DFT results

r²SCAN predicts that InSbS (C2/m) has an EPC constant λ at a p-type doping level of 0.05 holes/atom (r2SCAN) of 0.434, a logarithmic average frequency of the Eliashberg function α²F(ω) from r2SCAN with 0.05 doped holes per atom of 4.6 meV, a T_c (anisotropic, r2SCAN, 0.05 holes/atom) of 0.5 K and a r2SCAN-calculated critical temperature for superconductivity at a hole doping level of 0.05 per atom of 0.3 K.